Simulation summary

According to PET-OMAD-S (machine-learned potential), cubic MgPtAgGa (No. 216) has a conventional cell volume of 253.4 Å³ and a number of atoms in the cell of 16.
According to DFT-HSE06, beta-sodium thioantimonate has a conventional cell volume of 374.4 Å³, a number of atoms in the cell of 16 and a volume per atom of 23.40 Å³.
At the DFT-r2SCAN level, tetragonal MgZrPd₄Zn₂ (No. 123) shows a conventional cell volume (8 atoms) of 124.2 Å³.
According to DFT-r2SCAN, Yb2Zr2O5Se2 (I4/mmm) has a conventional cell volume of 378.8 Å³ and a number of atoms in the cell of 22.
According to DFT-PBEsol, orthorhombic CoAgSi₂ (No. 31) has a conventional cell volume of 109.8 Å³, a number of atoms in the cell of 8 and a volume per atom of 13.72 Å³.
At the DFT-PBEsol level, monoclinic Al₂GeSiO₇ (No. 8) shows a conventional cell volume (Z = 2) of 230.9 Å³ and a volume per atom of 10.49 Å³.
At the GFN1-xTB (tight binding) level, tetragonal TiSi₅N₈ (No. 82) shows a conventional cell volume (Z = 2) of 291.2 Å³.
At the DFT-r2SCAN level, trigonal TiWSn₂ (No. 164) shows a conventional cell volume of 1925 Å³ and a number of atoms in the cell of 80.
According to DFT-PBEsol, monoclinic Au₅CuSn₆ (No. 12) has a conventional cell volume (Z = 2) of 524.7 Å³.
At the Stillinger-Weber (force field) level, monoclinic Cd₄Hg₂S₃TeSe₂ (No. 8) shows a conventional cell volume (24 atoms) of 653.8 Å³.
According to r2SCAN+SOC, orthorhombic Cu₅In (No. 65) has a conventional cell volume of 156.4 Å³, a number of formula units Z of 2 and a volume per atom of 13.03 Å³.
At the r2SCAN+rVV10 level, CsLuZnS3 (Cmcm) shows a conventional cell volume (Z = 4) of 619.0 Å³.